Computed values

## YZnGa (space group Imm2)
N12 results
cell volume (12 atoms): 233.8 Å³

## CuAg (space group Pmma, #51)
EAM (force field) results
cell volume: 58.59 Å³
number of atoms in the cell: 4

## Cu₅In (space group P-62m, #189)
MACE-MPA-0 (machine-learned potential) results
cell volume (Z = 1): 81.74 Å³

## Mg₃Zn₅O₈ (space group Pm, #6)
vdW-DF2 results
cell volume: 216.1 Å³
number of formula units Z: 1

## Pb₂TiSiO₆ (space group Fm-3m, #225)
MACE-MPA-0 (machine-learned potential) results
cell volume (Z = 4): 462.3 Å³
volume per atom: 11.56 Å³

## In₄NPAs₂ (space group R3m, #160)
HISS results
cell volume (hexagonal axes, Z = 3): 570.4 Å³

## Lu₂Si₂O₇ (space group Fd-3m, #227)
r2SCAN+rVV10 results
cell volume (Z = 8): 854.9 Å³

## Cd₄SSeTe₂ (space group R3m, #160)
Stillinger-Weber (force field) results
cell volume (hexagonal axes): 718.4 Å³
number of formula units Z: 3

## θ-Al₂O₃
MACE-MPA-0 (machine-learned potential) results
cell volume (20 atoms): 193.1 Å³
volume per atom: 9.657 Å³

## Al
PBE+D3(BJ) results
cell volume (4 atoms): 63.34 Å³

## Co₂GeSi (space group Pmn2₁, #31)
PBEsol results
cell volume: 95.70 Å³
number of formula units Z: 2

## ordered Y₂Te₀.₅Se₂.₅ (space group C2/m, #12)
r2SCAN+rVV10 results
cell volume (20 atoms): 597.2 Å³